Ba₅BiP₂ [I4/mcm] / r²SCAN+rVV10 / stiffness matrix element C11 58.2 GPa / stiffness matrix element C12 20.2 GPa / stiffness matrix element C13 15.5 GPa / stiffness matrix element C33 48.0 GPa / stiffness matrix element C44 17.7 GPa / stiffness matrix element C66 23.9 GPa
PrCo₂As₂ [I4/mmm] / r²SCAN / stiffness matrix element C11 234 GPa / stiffness matrix element C12 55.5 GPa / stiffness matrix element C13 82.4 GPa / stiffness matrix element C33 116 GPa / stiffness matrix element C44 78.4 GPa / stiffness matrix element C66 71.2 GPa
Sr₄CaO₅ [I4/m] / r²SCAN / stiffness matrix element C11 186 GPa / stiffness matrix element C12 55.0 GPa / stiffness matrix element C13 50.4 GPa / stiffness matrix element C33 189 GPa / stiffness matrix element C44 58.2 GPa / stiffness matrix element C66 62.9 GPa
Zr₆RhPt [I4/mmm] / r²SCAN / stiffness matrix element C11 189 GPa / stiffness matrix element C12 110 GPa / stiffness matrix element C13 92.5 GPa / stiffness matrix element C33 150 GPa / stiffness matrix element C44 65.5 GPa / stiffness matrix element C66 57.7 GPa
RhIr₃Ga₄ [P4/mmm] / r²SCAN / stiffness matrix element C11 335 GPa / stiffness matrix element C12 183 GPa / stiffness matrix element C13 193 GPa / stiffness matrix element C33 317 GPa / stiffness matrix element C44 75.3 GPa / stiffness matrix element C66 38.8 GPa
tolovkite (IrSbS) [P213] / r²SCAN / stiffness matrix element C11 316 GPa / stiffness matrix element C12 68.9 GPa / stiffness matrix element C44 82.5 GPa
CaNi₄B₄ [P4₂/n] / r²SCAN / stiffness matrix element C16 22.3 GPa
Mg₂(PO₄)Cl [Pna2₁] / r²SCAN / stiffness matrix element C44 45.6 GPa / stiffness matrix element C55 38.2 GPa / stiffness matrix element C66 25.8 GPa
C₇H₃BrFNO₃ [P2₁] / r²SCAN+rVV10 / stiffness matrix element C46 -1.1 GPa
Bi₂FeSnO₆ [P2₁/c] / r²SCAN+U / stiffness matrix element C46 4.5 GPa
Ca₂Ir₂GaGe₃ [Cm] / r²SCAN / stiffness matrix element C46 0.3 GPa
Y₂ScRu [Pnma] / r²SCAN / stiffness matrix element C11 107 GPa / stiffness matrix element C12 45.6 GPa / stiffness matrix element C13 53.7 GPa / stiffness matrix element C22 109 GPa / stiffness matrix element C23 40.0 GPa / stiffness matrix element C33 102 GPa
Sc₄SnSbTe₂ [P2/m] / r²SCAN+rVV10 / stiffness matrix element C11 120 GPa / stiffness matrix element C12 37.1 GPa / stiffness matrix element C13 47.6 GPa / stiffness matrix element C22 119 GPa / stiffness matrix element C23 48.2 GPa / stiffness matrix element C33 106 GPa
Bi₂MgZrO₆ [R3] / r²SCAN / stiffness matrix element C11 175 GPa / stiffness matrix element C12 92.0 GPa / stiffness matrix element C13 32.5 GPa / stiffness matrix element C33 128 GPa / stiffness matrix element C44 33.4 GPa / stiffness matrix element C14 24.2 GPa
CH₂N₄ [P1] / r²SCAN+rVV10 / stiffness matrix element C11 19.6 GPa / stiffness matrix element C12 11.9 GPa / stiffness matrix element C13 8.0 GPa / stiffness matrix element C22 27.1 GPa / stiffness matrix element C23 18.1 GPa / stiffness matrix element C33 87.7 GPa
U₃Pt₄ [R3̄] / r²SCAN / stiffness matrix element C15 1.6 GPa
MgB₁₂C₂ [Imma] / r²SCAN / stiffness matrix element C44 179 GPa / stiffness matrix element C55 291 GPa / stiffness matrix element C66 187 GPa
SrCuSbOSe₂ [P2₁/m] / r²SCAN / stiffness matrix element C44 29.2 GPa / stiffness matrix element C55 26.5 GPa / stiffness matrix element C66 20.7 GPa / stiffness matrix element C15 2.3 GPa / stiffness matrix element C25 -4.7 GPa / stiffness matrix element C35 10.8 GPa
C₇H₇ClO₄ [P1̄] / r²SCAN+rVV10 / stiffness matrix element C24 0.8 GPa / stiffness matrix element C25 1.9 GPa / stiffness matrix element C26 7.1 GPa / stiffness matrix element C34 0.4 GPa / stiffness matrix element C35 7.0 GPa / stiffness matrix element C36 3.2 GPa
RbSbS₂ [P1̄] / r²SCAN+rVV10 / stiffness matrix element C45 -0.3 GPa / stiffness matrix element C46 -1.0 GPa / stiffness matrix element C56 -1.5 GPa
C₁₈H₂₈N₄O₈ [P1̄] / r²SCAN+rVV10 / stiffness matrix element C45 -13.1 GPa / stiffness matrix element C46 -4.3 GPa / stiffness matrix element C56 2.8 GPa
C₅H₆NO₇V₃ [P2₁] / r²SCAN+rVV10 / stiffness matrix element C11 44.5 GPa / stiffness matrix element C12 29.5 GPa / stiffness matrix element C13 19.8 GPa / stiffness matrix element C22 73.3 GPa / stiffness matrix element C23 16.8 GPa / stiffness matrix element C33 31.9 GPa
LaAgZnGa₂ [I4̄m2] / r²SCAN / stiffness matrix element C11 146 GPa / stiffness matrix element C12 36.3 GPa / stiffness matrix element C13 62.2 GPa / stiffness matrix element C33 124 GPa / stiffness matrix element C44 52.1 GPa / stiffness matrix element C66 39.8 GPa
PdRhF₆ [P2₁/c] / r²SCAN / stiffness matrix element C44 6.4 GPa / stiffness matrix element C55 14.0 GPa / stiffness matrix element C66 56.2 GPa / stiffness matrix element C15 -2.1 GPa / stiffness matrix element C25 -2.9 GPa / stiffness matrix element C35 10.3 GPa
La2Mo2N5 [P4/mmm] / r²SCAN / stiffness matrix element C11 421 GPa / stiffness matrix element C12 176 GPa / stiffness matrix element C13 99.1 GPa / stiffness matrix element C33 279 GPa / stiffness matrix element C44 75.0 GPa / stiffness matrix element C66 144 GPa
C₁₈H₁₀CuN₄O₄ [P1̄] / r²SCAN+rVV10 / stiffness matrix element C45 -7.2 GPa / stiffness matrix element C46 -1.6 GPa / stiffness matrix element C56 1.9 GPa
C₄H₆Cl₄N₂Te [P1̄] / r²SCAN+rVV10 / stiffness matrix element C24 0.0 GPa / stiffness matrix element C25 0.9 GPa / stiffness matrix element C26 0.8 GPa / stiffness matrix element C34 -2.3 GPa / stiffness matrix element C35 -0.6 GPa / stiffness matrix element C36 -0.9 GPa
Rb(H₂SO₄)(HSO₄) [P2₁/c] / r²SCAN / stiffness matrix element C11 25.8 GPa / stiffness matrix element C12 9.2 GPa / stiffness matrix element C13 7.8 GPa / stiffness matrix element C22 32.7 GPa / stiffness matrix element C23 11.9 GPa / stiffness matrix element C33 30.5 GPa
Rb₂Si₂S₅ [C2/c] / r²SCAN+rVV10 / stiffness matrix element C44 6.4 GPa / stiffness matrix element C55 7.9 GPa / stiffness matrix element C66 10.8 GPa / stiffness matrix element C15 -4.5 GPa / stiffness matrix element C25 -0.6 GPa / stiffness matrix element C35 -4.9 GPa
La₈Sn₅Te [I4̄] / r²SCAN / stiffness matrix element C11 94.9 GPa / stiffness matrix element C12 28.7 GPa / stiffness matrix element C13 27.0 GPa / stiffness matrix element C33 92.7 GPa / stiffness matrix element C44 21.4 GPa / stiffness matrix element C66 22.4 GPa
FePd₃ [P6₃/mmc] / r²SCAN / stiffness matrix element C11 259 GPa / stiffness matrix element C12 150 GPa / stiffness matrix element C13 137 GPa / stiffness matrix element C33 302 GPa / stiffness matrix element C44 34.3 GPa
Sr₄PdAu₃ [Pmm2] / r²SCAN / stiffness matrix element C11 60.9 GPa / stiffness matrix element C12 33.7 GPa / stiffness matrix element C13 27.2 GPa / stiffness matrix element C22 66.1 GPa / stiffness matrix element C23 34.4 GPa / stiffness matrix element C33 70.0 GPa